First-principles data

When Zr5Al2C3 (space group R-3m) is calculated with DFT-PBEsol, the unit cell volume (hexagonal axes) is 485.4 Å³ and the number of atoms in the cell is 30. When Mo3Co3Cu (space group R3m) is calculated with DFT-r2SCAN (remark: doubtful), the cell volume V (hexagonal axes, 21 atoms) is 279.8 Å³. When MoWO6 (space group P-1) is calculated with PET-OMat-S (machine-learned potential), the unit cell volume is 224.7 Å³ and the number of formula units Z is 2. We ran r2SCAN+U on MnAlIrO6 (space group P-31c) and found that its conventional cell volume is 171.7 Å³ and its number of atoms in the cell is 18. We ran DFT-r2SCAN on BaB6 (space group Pm-3m) and found that its unit cell volume is 77.70 Å³ and its number of atoms in the cell is 7. We ran HISS+SOC on CoCuW2P4 (space group P-3m1) and found that its volume of the unit cell is 108.6 Å³ and its number of formula units Z is 1. We ran MACE-MPA-0 (machine-learned potential) on antifluorite Na2O and found that its cell volume V is 174.7 Å³ and its number of atoms in the cell is 12. We ran DFT-r2SCAN on H2ZrMoO6 (space group R-3) and found that its volume of the conventional unit cell (hexagonal axes) is 272.6 Å³ and its number of atoms in the cell is 30. When MgAl2P2 (space group P63/mmc) is calculated with DFT-PBEsol, the cell volume is 192.7 Å³ and the number of atoms in the cell is 10. We ran DFT-PBEsol on Cd3HgSe4 (space group P-43m) and found that its volume of the unit cell is 226.1 Å³ and its number of atoms in the cell is 8. We ran DFT-PBE on CaSnF6 (space group R-3) and found that its unit cell volume (hexagonal axes, Z = 3) is 444.7 Å³ and its volume per atom is 18.53 Å³. We ran r2SCAN+rVV10 on KNa2Mg2F7 (space group I4/mmm) and found that its unit-cell volume is 296.9 Å³ and its number of formula units Z is 2.